{"formula": "BiGaCu6", "sg": "P-6m2, No. 187", "xc": "PBE", "cell volume [Å³]": 117.2, "number of formula units Z": 1}
{"formula": "BaCuAs", "sg": "P213", "xc": "r²SCAN", "cell volume [Å³]": 301.4, "number of atoms in the cell": 12, "volume per atom [Å³]": 25.12}
{"formula": "CsCl-type SiRu", "sg": "Pm-3m", "xc": "PET-OMAD-S (machine-learned potential)", "cell volume [Å³]": 24.61, "number of atoms in the cell": 2}
{"formula": "Rb3AgMg4Sb4", "sg": "I4mm", "xc": "PBEsol", "cell volume (Z = 2) [Å³]": 770.3}
{"formula": "AuMgBaSi2", "sg": "F222, No. 22", "xc": "PBEsol", "remark": "doubtful: it relaxed to a cell whose proportions differ from the given one's by over 8%", "cell volume [Å³]": 428.8, "number of atoms in the cell": 20, "volume per atom [Å³]": 21.44}
{"formula": "Ni2NdSi2", "sg": "I4/mmm, No. 139", "xc": "PBE", "cell volume (Z = 2) [Å³]": 158.5}
{"formula": "Ti2Sc2S7", "sg": "C2/m, No. 12", "xc": "vdW-DF2", "cell volume [Å³]": 557.5, "number of formula units Z": 2, "volume per atom [Å³]": 25.34}
{"formula": "Zr3Hf5", "sg": "Pmm2, No. 25", "xc": "r²SCAN", "cell volume [Å³]": 182.2, "number of formula units Z": 1}
{"formula": "bcc gold", "xc": "SCAN", "cell volume (2 atoms) [Å³]": 34.25}
{"formula": "SrTiB2O6", "sg": "R-3, No. 148", "xc": "r²SCAN", "cell volume (hexagonal axes) [Å³]": 337.8, "number of atoms in the cell": 30, "volume per atom [Å³]": 11.26}
{"formula": "ZrTiC", "sg": "P3m1, No. 156", "xc": "PBEsol", "cell volume [Å³]": 44.84, "number of atoms in the cell": 3}
{"formula": "RhPtCu3", "sg": "C2/m", "xc": "r²SCAN", "cell volume [Å³]": 257.4, "number of formula units Z": 4}
{"formula": "Ga7Cu", "sg": "Fm-3m, No. 225", "xc": "LDA", "cell volume (32 atoms) [Å³]": 514.1, "volume per atom [Å³]": 16.07}
{"formula": "TaBa2Li3N4", "sg": "C2/c, No. 15", "xc": "r²SCAN+rVV10", "cell volume (40 atoms) [Å³]": 608.4}
{"formula": "Ta2HfO6", "sg": "I4/mmm, No. 139", "xc": "PBEsol", "cell volume (18 atoms) [Å³]": 185.0}
{"formula": "ordered Sn0.25Si0.75", "sg": "Fmm2, No. 42", "xc": "PBE", "cell volume (16 atoms) [Å³]": 403.3}
{"formula": "AgCaSbO4", "sg": "I-4, No. 82", "xc": "HSE06", "cell volume (Z = 2) [Å³]": 281.0}
{"formula": "Au3Ni", "sg": "I4/mmm, No. 139", "xc": "PBEsol", "cell volume [Å³]": 123.1, "number of atoms in the cell": 8, "volume per atom [Å³]": 15.38}
{"formula": "Sr2MnO4", "sg": "I4/mmm", "xc": "PBE", "cell volume (14 atoms) [Å³]": 182.4}
{"formula": "Na2Te2O7", "sg": "Imma", "xc": "r²SCAN+rVV10", "cell volume [Å³]": 542.1, "number of formula units Z": 4, "volume per atom [Å³]": 12.32}
{"formula": "AlNi2Fe2", "sg": "R-3m, No. 166", "xc": "r²SCAN", "cell volume (hexagonal axes) [Å³]": 174.2, "number of atoms in the cell": 15, "volume per atom [Å³]": 11.62}
{"formula": "chalcopyrite copper gallium disulfide", "sg": "I-42d, No. 122", "xc": "r²SCAN+rVV10", "cell volume (Z = 4) [Å³]": 293.9}
{"formula": "orthorhombic cesium lead tribromide", "xc": "PET-OMat-S (machine-learned potential)", "cell volume [Å³]": 810.3, "number of formula units Z": 4}
{"formula": "Mg2OSe", "sg": "Pmmn, No. 59", "xc": "r²SCAN", "cell volume [Å³]": 120.6, "number of atoms in the cell": 8}